At the DFT-r2SCAN level, BeP2 in #15 shows a Wulff shape elongation of 1, a flatness of the Wulff construction of 1.16, an area fraction of the dominant facet family in the Wulff shape of 46 %, a weighted surface energy γ̄ (Wulff shape) of 0.96 J/m2, an energy of formation of a 5 nm nanocrystal of -0.269 eV/atom and a sphericity Ψ of the equilibrium particle shape of 0.90.
At the r2SCAN+rVV10 level, Ta4Sr3O12 in #204 shows a Wulff shape elongation of 1, a flatness of the Wulff construction of 1, a weighted surface energy γ̄ (Wulff shape) of 1.489 J/m2, an energy of formation of a 5 nm nanocrystal of -3.117 eV/atom and a sphericity Ψ of the equilibrium particle shape of 0.95.
According to DFT-r2SCAN, Gd2Hf2O7 in Fd-3m has a Wulff shape elongation of 1, a flatness of the Wulff construction of 1, a weighted surface energy γ̄ (Wulff shape) of 1.303 J/m2, an energy of formation of a 5 nm nanocrystal of -3.659 eV/atom and a sphericity Ψ of the equilibrium particle shape of 0.93.
According to r2SCAN+rVV10, ZnMgGe in #62 has a Wulff shape elongation of 1.14, a flatness of the Wulff construction of 1.012, an area fraction of the dominant facet family in the Wulff shape of 23 %, a weighted surface energy γ̄ (Wulff shape) of 0.85 J/m2, an energy of formation of a 5 nm nanocrystal of -0.028 eV/atom and a sphericity Ψ of the equilibrium particle shape of 0.95.
According to r2SCAN+rVV10, Sc4C2Cl5 in #12 has a Wulff shape elongation of 2.06, a flatness of the Wulff construction of 1.216, an area fraction of the dominant facet family in the Wulff shape of 42 %, a weighted surface energy γ̄ (Wulff shape) of 0.44 J/m2, an energy of formation of a 5 nm nanocrystal of -1.767 eV/atom and a sphericity Ψ of the equilibrium particle shape of 0.79.
At the r2SCAN+rVV10 level, PdNa2F5 in #12 shows a Wulff shape elongation of 1.13 and an area fraction of the dominant facet family in the Wulff shape of 39 %.
According to r2SCAN+rVV10, CrSiSe3 in #148 has a Wulff shape elongation of 1, a flatness of the Wulff construction of 4.88, an area fraction of the dominant facet family in the Wulff shape of 68 %, a weighted surface energy γ̄ (Wulff shape) of 0.35 J/m2, an energy of formation of a 5 nm nanocrystal of -0.578 eV/atom and a sphericity Ψ of the equilibrium particle shape of 0.63.
At the r2SCAN+rVV10 level, AgYBaSe3 in #63 shows a Wulff shape elongation of 1, a flatness of the Wulff construction of 1.122, an area fraction of the dominant facet family in the Wulff shape of 46 %, a weighted surface energy γ̄ (Wulff shape) of 0.62 J/m2, an energy of formation of a 5 nm nanocrystal of -1.679 eV/atom and a sphericity Ψ of the equilibrium particle shape of 0.90.